crystal & space group & system & method & result \\
\hline
tetragonal zinc beryllium oxide ZnBe$_3$O$_4$ & I$\bar{4}$2m, tetragonal & evaluated at temperature T = 600 K & r2SCAN meta-GGA & lattice thermal conductivity along the a axis 16 W/(m·K); b-axis lattice thermal conductivity 16 W/(m·K); lattice thermal conductivity κ$_l$ in the c direction 17 W/(m·K) \\
ZrPt2S6 & C2/m & sheet, 2 layers & HSE06+D3 & energy of cleavage 0.30 J m⁻² \\
monoclinic iridium telluride IrTe$_5$ & C2/m, monoclinic & - & r²SCAN+rVV10 & density of states at the Fermi level with spin-orbit coupling 0.48 per eV per atom \\
tetragonal intermetallic La$_5$Ru$_2$In & I4/mcm, tetragonal & - & r2SCAN meta-GGA & magnitude of the In quadrupole coupling constant 126 MHz; frequency of the uppermost In NQR line 21.0 MHz \\
Sr6Pd3Ag & P21/m & - & r2SCAN meta-GGA & computed E$_g$ 0.00 eV \\
monoclinic Sb$_2$Se & P2/m, monoclinic & - & HSE06 hybrid DFT & computed E$_g$ 0.00 eV \\
ScNi3Si2 & C2/m & - & r²SCAN, quasi-harmonic to first order & mean linear thermal expansion coefficient at room temperature from r2SCAN 9.6 ×10⁻⁶ K⁻¹; r2SCAN average linear TEC in the range 300–1000 K 10.65 ×10⁻⁶ K⁻¹; r2SCAN-calculated mean Grüneisen constant at room temperature 1.67; constant-volume thermal pressure coefficient at room temperature from the r2SCAN functional 4.74 MPa/K \\
tetragonal lithium magnesium silicide Li$_2$Mg$_3$Si$_2$ & P4$_2$mc, tetragonal & gap: own, wavelength: 589, thickness: 500 & r2SCAN meta-GGA & computed absorption onset relative to the band gap 0.85 eV; computed Kane parameter E$_p$ for the transition across the lowest direct bandgap 0.00 eV; n at 589 nm 4.80; Δn at 589 nm 0.027 \\
cubic ruthenium hafnium silicide Ru$_2$HfSi & Fm$\bar{3}$m, cubic & - & HSE06 hybrid DFT & computed E$_g$ (direct) 0.92 eV; computed energy gap including spin-orbit interaction 0.81 eV \\
Ba2Mg(BO3)2 & R-3m & - & r2SCAN meta-GGA & phonon free energy F$_{ph}$(50 K) 85 meV per atom; phonon free energy F$_{ph}$(100 K) 83 meV per atom; phonon free energy F$_{ph}$(200 K) 73 meV per atom; phonon free energy F$_{ph}$(298 K) 57 meV per atom; phonon free energy F$_{ph}$(600 K) -27 meV per atom; phonon free energy F$_{ph}$(1000 K) -190 meV per atom \\
orthorhombic Ba$_2$MgSbAs & Cmc2$_1$, orthorhombic & - & r²SCAN and r²SCAN+rVV10 & highest longitudinal-optic (LO) polar mode frequency 269 cm⁻¹ \\
rhombohedral CdGa$_4$As$_4$Se & R3m, rhombohedral & evaluated at temperature T = 600 K & r2SCAN meta-GGA & κ$_{ph}$ 5.0 W/(m·K); lattice thermal conductivity κ$_{pure}$ of isotopically pure material 5.0 W/(m·K); lattice contribution to the thermal conductivity with 100 nm grains 3.6 W/(m·K); phonon thermal diffusivity 2.9 mm²/s; isochoric volumetric heat capacity 1.71 MJ/(m³ K); anharmonic phonon linewidth as a percentage of phonon frequency (weighted by heat capacity) 2.0 \\